Simulation summary

When tetragonal Ca$_{2}$MgNi$_{3}$As$_{4}$ in P$\bar{4}$m2, tetragonal is calculated with r2SCAN, the elastic constant C$_{11}$ is 136 GPa, the elastic constant C$_{12}$ is 62.0 GPa, the elastic constant C$_{13}$ is 69.0 GPa, the elastic constant C$_{33}$ is 153 GPa, the elastic constant C$_{44}$ is 49.8 GPa and the elastic constant C$_{66}$ is 32.8 GPa. When monoclinic CuScS$_{2}$ in C2/m, monoclinic (at T = 600 K) is calculated with r2SCAN, the median mean free path (MFP) of heat-conducting phonons is 21 nm, the median group velocity of heat-carrying phonons is 2.8 km/s and the median lifetime of heat-carrying phonons is 5.9 ps.